Computed values

formula	space group	theory	result
orthorhombic BaSbN	Pnma, No. 62	r2SCAN+rVV10	unit cell volume (Z = 4) 306.1 Å³
rhombohedral La8Ge3Se5	R-3m, No. 166	r2SCAN+rVV10	conventional cell volume (hexagonal axes, Z = 3) 1408 Å³; volume per atom 29.33 Å³
tetragonal UMoN4	P4/mmm, No. 123	r2SCAN meta-GGA	cell volume 65.51 Å³; number of formula units Z 1
rhombohedral tantalum ditelluride	R-3m, No. 166	vdW-DF2	unit cell volume (hexagonal axes) 284.6 Å³; number of formula units Z 3; volume per atom 31.62 Å³
Zr6HgZn	Pm-3	DFT (PBEsol)	conventional cell volume 163.1 Å³; number of formula units Z 1
triclinic CuGaGeP3	P-1, No. 2	r2SCAN+rVV10	unit cell volume 1346 Å³; number of atoms in the cell 72
monoclinic Ti2CrN3	C2/m, No. 12	PET-OMat-S (machine-learned potential)	unit cell volume (24 atoms) 223.1 Å³; volume per atom 9.298 Å³
tetragonal InAlPSb	P-4m2, No. 115	r2SCAN meta-GGA	volume of the conventional unit cell (8 atoms) 218.3 Å³
rhombohedral PtNi3	R-3m, No. 166	SOGGA11	cell volume V (hexagonal axes) 152.7 Å³; number of formula units Z 3; volume per atom 12.72 Å³
LaBiAl2O6	R32	DFT-LDA	volume of the conventional unit cell (hexagonal axes) 315.4 Å³; number of formula units Z 3
orthorhombic AgCd2InSe2S2	Fmm2, No. 42	rMS-RPBEl	volume of the unit cell (32 atoms) 877.9 Å³; volume per atom 27.43 Å³
hexagonal In2GaAlSe6	P-6m2, No. 187	MACE-MPA-0+D3(BJ) (machine-learned potential)	volume of the conventional unit cell 243.6 Å³; number of formula units Z 1